Simulation summary

Calculations on Ba3In2As4 [C2/c] with r²SCAN+rVV10 yield an energy above hull of 0.0 meV/atom, a cohesive energy of 3.77 eV/atom and a density of 5.42 g/cm³.
With r²SCAN+rVV10, we obtain for SrSnO2 [Pmmn] an energy above hull of 187 meV/atom, a cohesive energy of 4.97 eV/atom, a density of 4.82 g/cm³ and a formation energy with spin-orbit coupling of -2.187 eV/atom.
Calculations on TbScS3 [Pnma] with r²SCAN (remark: 4f levels left out) yield an energy above hull of 0.0 meV/atom and a density of 4.67 g/cm³.
With r²SCAN, we obtain for Ca3(SeO3)2Cl2 [C2] an energy above hull of 0.0 meV/atom, a cohesive energy of 4.61 eV/atom and a density of 3.39 g/cm³.
With r²SCAN, we obtain for AcV3O9 [C222_1] an energy above hull of 14 meV/atom, a cohesive energy of 6.16 eV/atom, a density of 3.91 g/cm³ and a formation energy with spin-orbit coupling of -2.838 eV/atom.
With r²SCAN, we obtain for Al2CS [P-4m2] an energy above hull of 48 meV/atom, a cohesive energy of 5.11 eV/atom and a density of 2.68 g/cm³.
With r²SCAN+rVV10, we obtain for KCdSbBr6 [P312] an energy above hull of 33 meV/atom, a cohesive energy of 2.62 eV/atom, a density of 4.04 g/cm³ and a formation energy with spin-orbit coupling of -1.063 eV/atom.
With r²SCAN+rVV10, we obtain for chromium phosphorus tetrasulfide (CrPS4) [C2/m] an energy above hull of 0.0 meV/atom, a cohesive energy of 3.89 eV/atom and a density of 2.89 g/cm³. Experimentally, CrPS4 (C2) has a density of 2.88 g/cm³ (directly measured density).
Calculations on CuInGeSe4 [I-4] with r²SCAN+rVV10 yield an energy above hull of 0.0 meV/atom, a cohesive energy of 3.54 eV/atom and a density of 5.35 g/cm³.
With r²SCAN+rVV10, we obtain for BaAg2SiTe2Se2 [C2] an energy above hull of 47 meV/atom, a cohesive energy of 3.73 eV/atom, a density of 5.79 g/cm³ and a formation energy with spin-orbit coupling of -0.747 eV/atom.
Calculations on Ba3NdRu2O9 [P6_3/m] with r²SCAN (remark: 4f levels left out) yield an energy above hull of 0.0 meV/atom, a density of 6.55 g/cm³ and a net moment without 4f moments of 0.00 μB per formula unit.
With r²SCAN, we obtain for Os3Al2Si3 [P-1] an energy above hull of 0.0 meV/atom, a cohesive energy of 6.23 eV/atom, a density of 10.38 g/cm³ and a formation energy with spin-orbit coupling of -0.513 eV/atom.
With r²SCAN+rVV10, we obtain for K2CdHBr5 [Cmc2_1] an energy above hull of 35 meV/atom, a cohesive energy of 2.71 eV/atom and a density of 3.89 g/cm³.
With r²SCAN+rVV10, we obtain for LiTlReBr6 [P-31c] an energy above hull of 60 meV/atom, a cohesive energy of 3.13 eV/atom, a density of 5.23 g/cm³ and a formation energy with spin-orbit coupling of -0.785 eV/atom.
With r²SCAN+rVV10, we obtain for CeSnOSe2 [P4/nmm] an energy above hull of 0.0 meV/atom, a cohesive energy of 5.15 eV/atom, a density of 6.40 g/cm³ and a formation energy with spin-orbit coupling of -1.943 eV/atom.
Calculations on CsHgBr2F [P2_1/m] with r²SCAN+rVV10 yield an energy above hull of 10 meV/atom, a cohesive energy of 2.61 eV/atom, a density of 5.70 g/cm³ and a formation energy with spin-orbit coupling of -1.530 eV/atom.
With r²SCAN, we obtain for Rb2Ni3S4 [Fmmm] an energy above hull of 0.0 meV/atom, a cohesive energy of 3.91 eV/atom and a density of 3.93 g/cm³.
Calculations on V4O3F9 [P1] with r²SCAN+U yield an energy above hull of 1 meV/atom and a density of 3.51 g/cm³.
With r²SCAN+rVV10, we obtain for PNH2F2 [P21/c] an energy above hull of 130 meV/atom, a cohesive energy of 3.79 eV/atom and a density of 2.09 g/cm³.
Calculations on silver tetrafluoroaurate (AgAuF4) [I4/mcm] with r²SCAN yield an energy above hull of 0.0 meV/atom, a cohesive energy of 2.92 eV/atom, a density of 7.17 g/cm³ and a formation energy with spin-orbit coupling of -1.307 eV/atom.
Calculations on Sr2H2Po [I4/mmm] with r²SCAN yield an energy above hull of 0.0 meV/atom, a cohesive energy of 3.19 eV/atom, a density of 5.44 g/cm³ and a formation energy with spin-orbit coupling of -1.062 eV/atom.
Calculations on BaAgP [P-6m2] with r²SCAN+rVV10 yield an energy above hull of 21 meV/atom, a cohesive energy of 3.85 eV/atom and a density of 5.93 g/cm³.
Calculations on Bi2ZnPtO6 [P2_1/c] with r²SCAN yield an energy above hull of 44 meV/atom, a cohesive energy of 4.02 eV/atom, a density of 10.14 g/cm³ and a formation energy with spin-orbit coupling of -1.065 eV/atom.
With r²SCAN+U, we obtain for NiRhF4 [P-1] an energy above hull of 149 meV/atom and a density of 5.66 g/cm³.
With r²SCAN, we obtain for RbTiNbO5 [Pnma] an energy above hull of 0.0 meV/atom, a cohesive energy of 6.24 eV/atom and a density of 4.35 g/cm³.
With r²SCAN+rVV10, we obtain for RbCu2ZrCl8 [P-1] an energy above hull of 40 meV/atom, a cohesive energy of 3.73 eV/atom and a density of 3.08 g/cm³.
Calculations on PaIBr [C2/m] with r²SCAN+rVV10 yield an energy above hull of 66 meV/atom, a cohesive energy of 4.42 eV/atom, a density of 7.79 g/cm³ and a formation energy with spin-orbit coupling of -1.148 eV/atom.
With r²SCAN, we obtain for bridgmanite (MgSiO3) [Pnma] an energy above hull of 201 meV/atom, a cohesive energy of 5.85 eV/atom and a density of 4.10 g/cm³. When MgSiO3 (Pnma) is measured, the density is 4.108 g/cm³ (orthorhombic perovskite).
With r²SCAN+rVV10, we obtain for Cs2Rb2Sb2O5 [Cm] an energy above hull of 14 meV/atom, a cohesive energy of 3.78 eV/atom, a density of 4.64 g/cm³ and a formation energy with spin-orbit coupling of -1.680 eV/atom.
Calculations on LiPaPN [P4/nmm] with r²SCAN yield an energy above hull of 0.0 meV/atom, a cohesive energy of 5.55 eV/atom, a density of 7.47 g/cm³ and a formation energy with spin-orbit coupling of -1.532 eV/atom.
With r²SCAN, we obtain for MgCr2O7 [P21] an energy above hull of 54 meV/atom, a cohesive energy of 4.84 eV/atom and a density of 2.78 g/cm³.
With r²SCAN+rVV10, we obtain for Rb2ErInI6 [R-3] (remark: 4f levels left out) an energy above hull of 34 meV/atom, a density of 4.43 g/cm³ and a formation energy with spin-orbit coupling of -1.388 eV/atom.